DFT results

Calculations on N4 Ti4 V1 [I4/m] with r²SCAN yield a states at the Fermi level of 0.35 per eV per atom.

With r²SCAN + spin-orbit coupling, we obtain for Y2Se3 (yttrium(III) selenide) [C2/m] a undoped Seebeck coefficient (900 K) of -321 μV/K.

With HSE, we obtain for Br2 Np1 Se2 [C2/m] a calculated least direct gap of 1.57 eV.

With r²SCAN+rVV10, we obtain for a-Ta0.68Si0.13Ti0.13Ga0.06O2.31 (remark: a learned potential made the glass; this method failed its lab check; its conductivities tend to be low) a Allen-Feldman thermal conductivity (600 K) of 0.806 W/(m K).

With HSE, we obtain for H at an interstitial site in wurtzite gallium arsenide [P63mc] a transition level above valence band (+1/-1) of 0.75 eV and a transition level below conduction band (+1/-1) of 0.59 eV.

With r²SCAN, we obtain for Ba2 Ir1 Mg1 O6 [Fm-3m] a volume of 13.2 Å³/atom.

With HSE, we obtain for Y4BiTe3 [Cmmm] an elastic Debye temperature of 227.8 K.

With r²SCAN + spin-orbit coupling, we obtain for mobile holes (h⁺) in O6 Sc1 Ta1 Zr1 [P42nm] a Seebeck coefficient at 900 K (doping 1e+18 per cm³) of 723 μV/K, a Seebeck coefficient at 900 K (doping 1e+19 per cm³) of 525 μV/K, a Seebeck coefficient at 900 K (doping 1e+20 per cm³) of 328 μV/K and a Seebeck coefficient at 900 K (doping 1e+21 per cm³) of 148 μV/K.